B1 SrO by a calculation of effective masses (r2SCAN on HSE06's structure, without spin-orbit coupling) -> m_h* along the lightest direction 1.40 m_e, largest principal effective mass of holes 1.40 m_e, energy separation between the highest and second-highest valence bands at the VBM k-point 0.00 eV, smallest splitting between the lowest and next conduction bands near the conduction band minimum 4.42 eV, smallest energy separation to the next band among states near the valence band maximum 0.00 eV
PbSb2O6-type SrSb2O6 (space group P-31m) by a calculation of effective masses (r2SCAN on HSE06's structure, without spin-orbit coupling) -> m_h* along the lightest direction 3.17 m_e, largest principal effective mass of holes 8.01 m_e, energy separation between the highest and second-highest valence bands at the VBM k-point 0.42 eV, smallest splitting between the lowest and next conduction bands near the conduction band minimum 2.97 eV, smallest energy separation to the next band among states near the valence band maximum 0.10 eV